Q: What does HSE06 give for Cd₂F₈InTl [#10]?
A: The calculated least direct gap is 4.08 eV, the calculated band gap with spin-orbit coupling is 3.28 eV and the calculated least direct gap with spin-orbit coupling is 4.06 eV.

Task: estimate the HSE06 result for glaserite-type K₃O₈ScV₂.
Answer: calculated band gap 4.71 eV

Q: What does r²SCAN+rVV10 give for RbS₂Tl [#140]?
A: The band centre from the valence band top (filled shells, S 3p) is -1.37 eV.

Task: estimate the r²SCAN result for BaBiSi [#2].
Answer: formation energy -0.54 eV per atom